DFT results

compound, space group, functional, number of electrons in occupied 5d states per La atom, centroid of the occupied La 5d PDOS (EF = 0) [eV], number of electrons in occupied 4f states per La atom, centroid of the occupied La 4f PDOS (EF = 0) [eV], number of electrons in occupied 5d states per Pt atom, centroid of the occupied Pt 5d PDOS (EF = 0) [eV]
rhombohedral Ag2Pt15La2, R-3m, DFT-r2SCAN, 2.0, -3.35, 0.2, -2.17, 8.9, -3.27